DFT results

hybrid DFT (HSE06) gives Cr on Mg's site in Ba2MgB6O12 (space group R-3) (remark: further charges may be stable) a (+1/+2) thermodynamic transition level above the valence band edge of 0.44 eV, a (+1/+2) thermodynamic transition level below the conduction band edge of 6.76 eV, a (0/+1) thermodynamic transition level above the valence band edge of 4.44 eV, a (0/+1) thermodynamic transition level below the conduction band edge of 2.75 eV, a (−2/0) thermodynamic transition level above the valence band edge of 6.59 eV and a (−2/0) thermodynamic transition level below the conduction band edge of 0.61 eV. r2SCAN+rVV10 with HSE06 band edges gives antisite Se on the Zn sublattice (SeZn) in CdZnSe2 (space group P3m1, No. 156) (remark: further charges may be stable) a (0/+1) thermodynamic transition level above the valence band edge of 0.24 eV, a (0/+1) thermodynamic transition level below the conduction band edge of 1.52 eV, a (−2/0) thermodynamic transition level above the valence band edge of 1.41 eV and a (−2/0) thermodynamic transition level below the conduction band edge of 0.35 eV.